First-principles data

PbBi2SnO6 [P4/mmm] | SevenNet-0 (machine-learned potential) | unit cell volume 165.5 Å³ | number of formula units Z 1
Sn<sub>4</sub>GeSe<sub>5</sub> [I4] | HSE06 | unit cell volume (20 atoms) 533.8 Å³ | volume per atom 26.69 Å³
BeTaB [Pnma] | r2SCAN | unit cell volume 121.4 Å³ | number of atoms in the cell 12
PbAg<sub>7</sub> [Fm-3m] | WC | unit cell volume (Z = 4) 574.3 Å³
ZrSn7O16 [P1] | r2SCAN | unit cell volume 264.0 Å³ | number of atoms in the cell 24
Al<sub>4</sub>AuAg<sub>3</sub> [P4/mmm] | r2SCAN+SOC | unit cell volume 130.9 Å³ | number of formula units Z 1
SrO2 [I4/mmm] | r2SCAN | unit cell volume 84.11 Å³ | number of atoms in the cell 6 | volume per atom 14.02 Å³
WMoIrNi [Pmmm] | SevenNet-l3i5 (machine-learned potential) | unit cell volume (Z = 1) 57.23 Å³ | volume per atom 14.31 Å³
Pb<sub>4</sub>AuAgLa<sub>4</sub> [Cm] | PET-OMAD-S (machine-learned potential) | unit cell volume 573.4 Å³ | number of atoms in the cell 20
InAlGaLi<sub>3</sub>O<sub>6</sub> [Cm] | PBE | unit cell volume 235.8 Å³ | number of formula units Z 2
MoTe [P6<sub>3</sub>/m] | LDA | unit cell volume 884.2 Å³ | number of formula units Z 12 | volume per atom 36.84 Å³
PtSb<sub>4</sub>Si<sub>4</sub>Te<sub>11</sub> [P1] | r2SCAN+rVV10 | unit cell volume (20 atoms) 617.2 Å³
Zn<sub>2</sub>IrLu [Fm-3m] | PBE | unit cell volume (16 atoms) 262.9 Å³ | volume per atom 16.43 Å³
ScPt5Sb [P4/mmm] | PBEsol+SOC | unit cell volume (Z = 1) 118.8 Å³
Zn<sub>3</sub>HgTe<sub>2</sub>S<sub>2</sub> [Cm] | HSE06 | unit cell volume 411.3 Å³ | number of atoms in the cell 16
GaInO<sub>3</sub> [R3c] | PBE | unit cell volume (hexagonal axes) 346.0 Å³ | number of atoms in the cell 30
Be<sub>7</sub>PbS<sub>5</sub>Se<sub>3</sub> [P3m1] | r2SCAN | unit cell volume (16 atoms) 275.8 Å³
Ca4Cd3CuO8 [I4/mmm] | r2SCAN | unit cell volume 439.1 Å³ | number of atoms in the cell 32
yttrium nickel borocarbide [I4/mmm] | PW91 | unit cell volume 130.6 Å³ | number of atoms in the cell 12
NaSbSe<sub>2</sub> [C2/c] | PBE | unit cell volume (Z = 4) 447.0 Å³
ZnHg<sub>2</sub>PbTe<sub>3</sub>S [Pmm2] | PBEsol | unit cell volume (8 atoms) 262.3 Å³
W<sub>4</sub>Mn<sub>2</sub>K<sub>3</sub>Cs<sub>9</sub>O<sub>24</sub> [P-1] | r2SCAN+U | unit cell volume (42 atoms) 899.6 Å³
KCsH<sub>2</sub> [R3m] | PBEsol | unit cell volume (hexagonal axes) 308.5 Å³ | number of formula units Z 3
MnP-type molybdenum monoarsenide | r2SCAN | unit cell volume 130.1 Å³ | number of formula units Z 4